r²SCAN with HSE06 band edges predicts that a S monovacancy (V_S) in WCoLa3O6S3 in P63/m (remark: further charges may be stable) has a ZPL for capture of a valence-band hole (initial charge state 0) of 1.08 eV, a d_FC (hole capture, initial charge state 0) of 0.26 eV, an avg. phonon energy (h⁺ capture at q = 0) of 28 meV, a lower bound on the Huang–Rhys factor S for hole capture in charge state 0 of 9.5, a classical energy barrier for hole capture by multiphonon emission at charge 0 of 0.64 eV and a peak photon energy emitted if hole capture by the 0 charge state is radiative of 0.82 eV.
r²SCAN+rVV10 with HSE06 band edges gives an Al-for-Si substitution (Al_Si) in SiSe2 in I-42d (remark: further charges may be stable) a ZPL energy for electron capture by the 0 charge state of 2.71 eV.
r²SCAN with HSE06 band edges gives an O monovacancy (V_O) in ilmenite-type MgGeO3 in R-3 a ZPL for capture of a valence-band hole (initial charge state +1) of 3.14 eV, a d_FC (hole capture, initial charge state +1) of 1.57 eV, an avg. phonon energy (h⁺ capture at q = +1) of 52 meV, a lower bound on the Huang–Rhys factor S for hole capture in charge state +1 of 30.5, a classical energy barrier for hole capture by multiphonon emission at charge +1 of 0.39 eV and a peak photon energy emitted if hole capture by the +1 charge state is radiative of 1.56 eV.
r²SCAN with HSE06 band edges gives Sr on Sc's site in Sr2ScGaS5 in Cmc21 (remark: further charges may be stable) a ZPL energy for electron capture by the 0 charge state of 2.38 eV, a relaxation energy for electron capture in charge state 0 of 0.58 eV, an average phonon energy for electron capture in charge state 0 of 23 meV, a Huang–Rhys factor (lower bound) for electron capture in the 0 charge state of 25.6, a classical barrier for nonradiative electron capture in the 0 charge state of 1.39 eV and an emission peak energy for radiative electron capture in charge state 0 of 1.80 eV.